Simulation summary

Q: What does r2SCAN give for B2 ScAl?
A: The density is 3.12 g/cm³, the cohesive energy is 4.28 eV/atom and the states at Fermi level is 0.36 per eV per atom.

Task: estimate the VASP (HSE06 on PBE+U geometries) result for the Cd center in 10-nm-thick Ga21In15N36.
Answer: log10 of the SRH lifetime -4.39 s

Task: estimate the PBE+D3(BJ) result for a nanosheet of trigonal Zr3SnS8 (space group P-3m1, #164) (1-layer slab).
Answer: cleavage energy 0.4 J/m²

Task: estimate the r²SCAN+U result for K2Mn2V9O17 (space group P1).
Answer: volume 12 Å³ per atom

Q: What does PET-OMat-S (machine-learned potential) give for Hf2TiCN2 (space group P-3m1)?
A: The elastic constant C44 is 172.6 GPa, the Poisson's ratio (Hill average) is 0.227, the longitudinal speed of sound in a polycrystal is 6.529 km/s, the transverse speed of sound in a polycrystal is 3.878 km/s and the elastic Debye temperature is 569.5 K.

Q: What does WC give for AlSb (space group F-43m) (at 0.5 GPa)?
A: The computed smallest direct gap is 1.535 eV.
In the lab, AlSb (F-43m) shows a smallest direct gap of 2.22 eV (single crystal, 300 K, p-type, electroreflectance).

Task: estimate the LDA result for L21 YPd2In (compare: structure).
Answer: volume in LDA 18.15 Å³ per atom and formation energy in LDA -0.856 eV per atom

Task: estimate the PET-OMAD-S (machine-learned potential) result for cubic ordered Rb0.25K0.75F (space group Pm-3m, #221).
Answer: bulk modulus 32 GPa